{"formula": "B2 ScAg", "xc": "SCAN", "unit cell volume [Å³]": 39.14, "number of formula units Z": 1, "volume per atom [Å³]": 19.57}